DFT results

Task: estimate the DFT (LDA) result for CdSb₄Te₇ (#164).
Answer: cell volume V 366.2 Å³ and number of formula units Z 1

Task: estimate the DFT-r2SCAN result for Zr₄SiN₂ (#63).
Answer: cell volume V 430.1 Å³, number of formula units Z 4 and volume per atom 15.36 Å³

Q: What does DFT-r2SCAN give for Sr₂Pd₃Al₄Ge (#115)?
A: The cell volume V is 202.6 Å³, the number of atoms in the cell is 10 and the volume per atom is 20.26 Å³.

Task: estimate the DFT-r2SCAN result for Ru₇Nb₉O₃₂ (#42).
Answer: cell volume V 2162 Å³ and number of formula units Z 4

Q: What does r²SCAN+rVV10 give for LaTh2As3 (Immm)?
A: The cell volume V is 331.2 Å³ and the number of formula units Z is 2.

Task: estimate the DFT-r2SCAN result for RuPt₂RhAl₂ (#115).
Answer: cell volume V (6 atoms) 100.9 Å³

Q: What does GFN1-xTB (tight binding) give for B₃NP₂ (#156)?
A: The cell volume V (Z = 2) is 120.0 Å³ and the volume per atom is 10.00 Å³.

Task: estimate the MACE-MPA-0 (machine-learned potential) result for AlPOTeSe₂ (#1).
Answer: cell volume V (6 atoms) 161.6 Å³